Formula	Symmetry	Case	Functional	Cell volume per atom [A^3/atom]
Tl3NpF7	Cm	-	r2SCAN	20.3
WTeO6	P3	-	r2SCAN	12.1
In3BNAs3	Cm	-	r2SCAN	21.5
Si5GeSn4	I-4m2	at 2 GPa	LDA	24.1
V2TaIr	P42/mmc	-	LDA	14.3
Pd6CuSn2	P42/mnm	-	r2SCAN	15.6
Cu3MgFe2O8	R-3m	-	r2SCAN+U	10.2
Lu2Zn2O5	P42/m	-	r2SCAN	13.0